DFT results

Within GGA-PBE, monoclinic MgPdTe4 [P21/c, no. 14] is found to have a volume of the unit cell (12 atoms) of 342.0 Å³ and a volume per atom of 28.50 Å³. tetragonal PbCdS2 [P4/mmm, no. 123] was studied in r2SCAN+rVV10, where its unit cell volume equals 92.64 Å³ and its number of atoms in the cell equals 4. monoclinic Mg3Bi2S2Cl8 [C2/m, no. 12] was studied in r2SCAN+D3(BJ), where its unit-cell volume equals 727.5 Å³ and its number of formula units Z equals 2. Within r²SCAN, Cs2BiBS4 [C2/m] is found to have a volume of the conventional unit cell of 963.2 Å³ and a number of formula units Z of 4.